DFT results

* glassy silicon-carbon-nitrogen-hydrogen (30 at.% Si, 34 at.% C, 19 at.% N and 17 at.% H, 2.119 g/cm3): r2SCAN+rVV10 (remark: a learned potential made the glass; this method failed its lab check; its conductivities tend to be low) Allen-Feldman thermal conductivity at 300 K 0.822 W/mK, thermal diffusivity α at 300 K 0.472 mm²/s
* Ir<sub>2</sub>MgSc (Fm-3m, cubic): DFT (r2SCAN) modulus of rigidity 81.0 GPa, elastic modulus 210 GPa, transverse contraction ratio 0.29, ρ 12 g cm⁻³, hydrostatic bulk modulus 169 GPa, elastic anisotropy (universal index) 0.15
* glassy Si<sub>0.5</sub>La<sub>0.21</sub>Ti<sub>0.19</sub>Al<sub>0.1</sub>O<sub>1.85</sub>: r2SCAN+rVV10 (remark: a learned potential made the glass) Cahill minimum lattice thermal conductivity at 300 K 0.96 W/mK, Cahill–Pohl κ<sub>min</sub> in the high-temperature limit 1.1 W/mK, longitudinal acoustic (LA) sound velocity v<sub>LA</sub> 5.23 km s⁻¹, transverse speed of sound 2.94 km s⁻¹
* Co4Pt3Ni (Immm): DFT (r2SCAN) frequency of the lowest Γ-point optical mode (negative values denote imaginary frequencies) 91.27 1/cm
* Sc<sub>2</sub>CuAgSe<sub>4</sub> (I-42m, tetragonal), +1.5% uniaxial strain along [001]: DFT (r2SCAN) E<sub>strained</sub> − E<sub>unstrained</sub> 0.402 meV atom⁻¹, uniaxial normal stress (compression negative) 0.340 GPa
* Tl3La2PuTe6 (C2/m): r2SCAN+rVV10 formation energy per atom -1.23 eV per atom
* Cd6HfO8 (Fm-3m): HISS computed smallest valence-to-conduction band gap at the same k-point 2.516 eV, m<sub>h</sub>* (harmonic average over directions) 0.776 m_0, modulus of rigidity (Hill average) 51.84 GPa, E<sub>VRH</sub> 138.1 GPa, elastic stiffness constant C<sub>11</sub> 195.2 GPa, elastic stiffness constant C<sub>12</sub> 108.0 GPa
* HgPoI (C2/m): r2SCAN+rVV10 computed bandgap 0.40 eV
* Y<sub>4</sub>N<sub>2</sub>Te<sub>2</sub>S (C2/m, monoclinic): HSE06 + SOC undoped electrical conductivity over relaxation time at 900 K 0.00084 ×10¹⁸ per Ω m s
* Ta2W2C3 (R-3m): DFT (r2SCAN) bulk modulus B 327 GPa
* HgCu<sub>2</sub>GeSe<sub>2</sub>S<sub>2</sub> (C2, monoclinic), Pm<sub>Hg</sub>, in the growth that favours it most: r2SCAN with HSE06 band edges defect formation energy at mid-gap 1.21 eV
* Rb<sub>2</sub>SbF<sub>5</sub> (Cmcm, orthorhombic): DFT (r2SCAN) total (electronic + ionic) dielectric constant 6.9